First-principles data

With r²SCAN+D3(BJ), we obtain for SnHfS3Se (Cm) a cell volume V (Z = 2) of 282.2 Å³.
With DFT (r2SCAN), we obtain for Zr2V2GeSi (P4mm) a cell volume V of 99.90 Å³ and a number of atoms in the cell of 6.
Calculations on CdZn4S5 (R3m) with DFT-PBE yield a unit-cell volume (hexagonal axes) of 638.9 Å³ and a number of formula units Z of 3.
With optB86b-vdW, we obtain for TlAsS2 (P2_1/c) a unit cell volume of 827.5 Å³ and a number of atoms in the cell of 32.
Calculations on alpha-PbO2-type TiO2 with r²SCAN+U yield a unit cell volume of 123.1 Å³ and a number of formula units Z of 4.
With DFT (r2SCAN), we obtain for CuMg5 (P4/mmm) a unit-cell volume of 120.4 Å³ and a number of formula units Z of 1.
With DFT (r2SCAN), we obtain for MgCdSe2 (P3m1) a unit cell volume (16 atoms) of 440.9 Å³.
Calculations on Ga5InSbAs5 (P3m1) with PET-OMAD-S (machine-learned potential) yield a unit cell volume (Z = 1) of 294.9 Å³ and a volume per atom of 24.58 Å³.
Calculations on YSi2 (P6/mmm) with r²SCANh yield a unit cell volume (3 atoms) of 56.85 Å³ and a volume per atom of 18.95 Å³.
Calculations on MgAgCl3 (P-31m) with r²SCAN-L yield a unit cell volume (Z = 2) of 227.9 Å³.
Calculations on Nb2O5 (C2/m) with DFT-PBEsol yield a unit-cell volume (Z = 2) of 247.5 Å³.
With GFN1-xTB (tight binding), we obtain for MoWS4 (P-6m2) (remark: doubtful: it relaxed to a cell whose proportions differ from the given one's by over 8%) a volume of the conventional unit cell of 103.8 Å³, a number of formula units Z of 1 and a volume per atom of 17.30 Å³.
Calculations on InSbS4 (P2/m) with r²SCAN+rVV10 yield a cell volume V of 138.1 Å³ and a number of formula units Z of 1.
With BEEF-vdW, we obtain for C15 Ir2Sc a cell volume of 408.5 Å³ and a number of atoms in the cell of 24.
Calculations on CrCuSe2 (R3m) with DFT (LDA) yield a volume of the unit cell (hexagonal axes) of 212.9 Å³ and a number of formula units Z of 3.
Calculations on InLiTe2 (P3m1) with DFT-PBE yield a cell volume V (4 atoms) of 137.5 Å³.
Calculations on ZnMgSe2 (R3m) with DFT-PBE yield a unit cell volume (hexagonal axes, 12 atoms) of 302.6 Å³.
With DFT-PBEsol, we obtain for Co7Cr3 (C2/m) a unit cell volume of 204.1 Å³ and a number of atoms in the cell of 20.
With DFT (r2SCAN), we obtain for Ta2O5 (C2/m) (remark: doubtful: a label or description may not fit the structure that was computed) a volume of the unit cell of 245.2 Å³ and a number of atoms in the cell of 14.
With DFT (r2SCAN), we obtain for ThSbTe (P4/nmm) a conventional cell volume of 181.6 Å³ and a number of formula units Z of 2.
With rev-vdW-DF2, we obtain for TiPt2S6 (R-3) a volume of the conventional unit cell (hexagonal axes, Z = 3) of 515.0 Å³.
Calculations on Mg4Te3Se (P-43m) with PET-OMAD-S (machine-learned potential) yield a volume of the unit cell (8 atoms) of 251.1 Å³.
Calculations on ZrHfGe2O8 (Pm) with r²SCAN+D3(BJ) yield a cell volume V of 134.7 Å³ and a number of formula units Z of 1.
With r²SCAN+rVV10, we obtain for In15Ag15GdLiSe16S16 (P2) a unit cell volume (Z = 1) of 1652 Å³ and a volume per atom of 25.82 Å³.
Calculations on CsCl-type CdSr with PW91 yield a unit-cell volume of 66.62 Å³ and a number of atoms in the cell of 2.
Calculations on Cu2HgSiTe3S (Cm) with DFT (r2SCAN) yield a cell volume of 410.7 Å³, a number of atoms in the cell of 16 and a volume per atom of 25.67 Å³.
Calculations on InMg2SbO6 (R3) with LAK yield a unit cell volume (hexagonal axes, 30 atoms) of 340.1 Å³.
Calculations on Al2ZnBa2 (Immm) with DFT (r2SCAN) yield a conventional cell volume of 323.7 Å³ and a number of formula units Z of 2.
Calculations on icosahedral boron arsenide (B6As) with r²SCAN+rVV10 yield a cell volume V (hexagonal axes, 42 atoms) of 386.0 Å³ and a volume per atom of 9.190 Å³.
With SevenNet-0 (machine-learned potential), we obtain for Co3Ru3TiTa (P-4m2) a unit cell volume (8 atoms) of 106.8 Å³ and a volume per atom of 13.35 Å³.
With DFT-PBEsol, we obtain for TiSiO4 (P-3m1) a volume of the unit cell of 243.1 Å³, a number of atoms in the cell of 12 and a volume per atom of 20.26 Å³.
Calculations on Al2Ru (I4/mmm) with revPBE yield a unit cell volume (6 atoms) of 85.41 Å³.